[Boltzmann equation in r2SCAN+rVV10] CuAu-ordered InAlAs2 (P-4m2): wave-like tunneling fraction of the lattice thermal conductivity at 300 K from the Boltzmann transport equation with r2SCAN = 0.00 %, κ_L,max/κ_L,min at 300 K (r2SCAN, BTE) = 1.34, minimum principal component of κ_ph(300 K) from the BTE at the r²SCAN level = 20.08 W/(m K), mean fractional phonon linewidth at T = 300 K from r²SCAN Boltzmann transport calculations = 0.50 %, r2SCAN BTE lattice thermal conductivity at 300 K, averaged over x, y and z = 24.70 W/(m K)
[r2SCAN] YAg2Al2 (P4/nmm), (110) surface, 6.4 Å film: vacuum work function = 3.94 eV
[r2SCAN] HfRb2TeO6 (Fm-3m): computed band gap E_g = 2.85 eV
[PBEsol] SnMnTlKI6 (R3): volume = 39.0 Å³ per atom
[r2SCAN with HSE06 band edges] ordered Hf0.875Zr0.125O2 (P1): p-type Fermi-level pinning energy relative to the valence band maximum = 0.97 eV
[r2SCAN+rVV10] La2BaTe3 (P-3m1): plasma frequency = 2.75 eV, r.m.s. Fermi speed = 4.66 ×10⁵ m/s, ρ_0λ product = 32.3 ×10⁻¹⁶ Ω m², ω_p,min = 2.02 eV, highest plasma frequency ω_p in any direction = 3.05 eV, product of bulk resistivity and mean free path (ρ_0λ) along the optimal axis = 26.3 ×10⁻¹⁶ Ω m²
[r2SCAN] CoNi2S4 (Imma): σ_abs/V for a small spherical nanoparticle in water at λ = 400–700 nm = 17 μm²/μm³, σ_abs/V for a small spherical nanoparticle in water at λ = 700–1350 nm = 5.3 μm²/μm³
[r2SCAN] AlCoSi (P21/m): optical reflectivity R at 450 nm = 39 %, optical reflectivity R at 550 nm = 41 %, optical reflectivity R at 633 nm = 42 %, optical reflectivity R at 650 nm = 42 %
[r2SCAN+rVV10 shifted to the HSE06 gap] Y2Tl3SbSe6 (C2/m): n(0) = 3.18, clamped-ion dielectric permittivity ε(∞) = 10.1, n at 589 nm = 4.06, optical birefringence (λ → ∞) = 0.067, double refraction for 589 nm light = 0.395, photon energy hν at the 1 per micron onset of direct absorption = 1.77 eV
[r2SCAN+rVV10] ZrNiBa2S5 (Cmc21): volume = 24.4 Å³ per atom
[r2SCAN with spin–orbit coupling] Al5MnY (P4/mmm): magnetocrystalline anisotropy coefficient = 0.096 MJ/m³, magneto-crystalline anisotropy energy E_MCA = 0.076 meV per magnetic atom
[HSE06] CdHg2MgTe4 (I-42m), In_Cd center: ε(1+/0) − E_v = 1.11 eV, E_c − ε(1+/0) = 0.00 eV
[r2SCANh] TiPb2O4 (P42/mbc): net magnetization = 0.00 μB per atom
[r2SCAN] AlNiCrTi (F-43m), +2.4% [001] uniaxial strain, lateral dimensions fixed: mean nearest-neighbour distance = 2.651 Å, minimum first-shell distance around Ni = 2.651 Å, largest Ni–ligand distance in the first coordination shell = 2.651 Å
[PET-OMat-S (machine-learned potential)] C14 Be2W (P63/mmc), neutral Be-on-W antisite, 36-atom cell, W-rich: E_form = 2.89 eV
[r2SCAN] rammelsbergite (nickel diarsenide): resistivity ρ_a at T = 300 K = 16 μΩ·cm, ρ_b(300 K) = 18 μΩ·cm, ρ_c(300 K) = 14 μΩ·cm